When Ca3Pd2Ga2 in Pbcm, orthorhombic is calculated with r2SCAN, the G is 27 GPa and the Young's modulus (Y) is 71 GPa.
We ran r2SCAN+U on NaFeSnO4 in P2_1/c, monoclinic and found that its G is 76 GPa and its Young's modulus (Y) is 193 GPa.
When TiNiCu2 in I4/mmm is calculated with r2SCAN, the G is 65 GPa and the Young's modulus (Y) is 173 GPa.
When YAgSe2 in P3m1 is calculated with r2SCAN, the G is 14 GPa and the Young's modulus (Y) is 39 GPa.